DFT results

The point defect Nb<sub>Mo</sub> in ordered W<sub>0.5</sub>Mo<sub>0.5</sub>Se<sub>2</sub> (P-6m2) was studied in r²SCAN+rVV10 with HSE06 band edges, where its acceptor ionization energy (0/-) equals 0.09 eV and its E<sub>c</sub> − ε(0/-) equals 1.33 eV.
The point defect Ni<sub>Te</sub> in tellurium-oxygen glass (33.3 at.% Te and 66.7 at.% O) (site-averaged) was studied in DFT-r2SCAN (remark: the same calculation in HSE06 failed its lab check; a learned potential made the glass), where its ε(+/0) − E<sub>v</sub> equals 0.71 eV, its acceptor ionization energy (0/-) equals 1.26 eV, its ε(-/2-) − E<sub>v</sub> equals 0.84 eV, its ε(2-/3-) − E<sub>v</sub> equals 2.51 eV and its ε(0/2-) − E<sub>v</sub> equals 1.05 eV.
Bi vacancy in Bi2CuSbO6 (P21/c) was studied in DFT-HSE06, where its ε(2-/3-) − E<sub>v</sub> equals 1.92 eV and its E<sub>c</sub> − ε(2-/3-) equals 0.96 eV.
Within DFT-HSE06, the point defect Cr<sub>Ga</sub> in GaN is found to have an ε(+/0) − E<sub>v</sub> of 2.07 eV, a donor ionization energy (+/0) of 1.13 eV, an acceptor ionization energy (0/-) of 3.05 eV and an E<sub>c</sub> − ε(0/-) of 0.15 eV.
The point defect N<sub>Te</sub> in Al<sub>2</sub>BaTe<sub>4</sub> (P4/nbm) was studied in DFT-HSE06 (remark: further charges may be stable), where its acceptor ionization energy (0/-) equals 0.38 eV and its E<sub>c</sub> − ε(0/-) equals 1.87 eV.
The point defect La<sub>Sr</sub> in TaInSr<sub>2</sub>O<sub>6</sub> (I4/m) was studied in DFT-HSE06 (remark: The perfect crystal gains by a distortion that a defect or a carrier set off in another calculation, so it is probably unstable at 0 K, and these numbers are for the undistorted form), where its ε(+/-) − E<sub>v</sub> equals 4.83 eV and its E<sub>c</sub> − ε(+/-) equals 1.06 eV.
The point defect Se<sub>i</sub> in MoCu<sub>2</sub>Se<sub>4</sub> (P-42m) was studied in DD-RSH-CAM, where its ε(+/0) − E<sub>v</sub> equals 0.63 eV and its donor ionization energy (+/0) equals 0.99 eV.
F vacancy in Ge3F8 (P21/c) (site 4e at 0.33 0.19 0.04) was studied in r²SCAN+rVV10 with HSE06 band edges, where its ε(+/-) − E<sub>v</sub> equals 2.79 eV and its E<sub>c</sub> − ε(+/-) equals 3.09 eV.